DFT results

Crystal; Symmetry; Case; Theory; Result; lab value
wurtzite GaSb; P63mc; (11-20) surface, ending in GaSb over GaSb, from the bulk band edges; r²SCAN+rVV10; surface electron affinity 4.05 eV; GaSb (zinc blende, F-43m): surface electron affinity = 4.06 eV
CsHSO4; P21/c; (100) surface, ending in O over H; DFT (r2SCAN); surface energy 0.11 J/m2; -